Computed values

At the vdW-DF3-opt2 level, BiSF (space group #156) shows a lowest ω_opt(Γ) (< 0 if imaginary) of 126.4 cm^-1.

At the r2SCAN+rVV10 level, C10H10Cl4I2N2O2U (space group #12) shows a ΔHf of -0.54 eV/atom.

According to HSE06, Ba5Sb2O2 (space group #123) has a computed energy band gap of 0.87 eV.

According to r2SCAN+rVV10, TiUCsTe5 (space group #51) has a U-projected spin moment magnitude from a calculation with spin-orbit coupling of 2.07 μ_B and a Ti-projected spin moment magnitude from a calculation with spin-orbit coupling of 0.29 μ_B.

At the diffusion Monte Carlo on cohesion (with LDA's fixed nodes, against r2SCAN) level, NaSCN (space group Pnma) shows a DMC correction to the cohesive energy of -0.01 eV/atom.

According to r2SCAN+rVV10 with HSE06 band edges, an As-for-S substitution in InGeS3 (space group #162) has a (0/1−) acceptor level above the valence band of 1.05 eV and a (0/1−) acceptor level below the conduction band of 0.86 eV.

According to r2SCAN, the (11-20) surface of W2RuNi2Si4 (space group P3m1) (7.8 Å film) has an electron work function of 4.65 eV.

At the r2SCAN+rVV10 level, VSe2 (space group #11) shows a calculated density of 5.57 g/cm^3.